First-principles data

Within HSEsol, MgIn<sub>2</sub>S<sub>4</sub> (Fd-3m) is found to have an enthalpy of formation of -1.0 eV/atom.
LaZnGa<sub>3</sub> (I-4m2) was studied in LDA (remark: doubtful: it includes the strain energy of another functional's geometry), where its enthalpy of formation equals -0.5 eV/atom.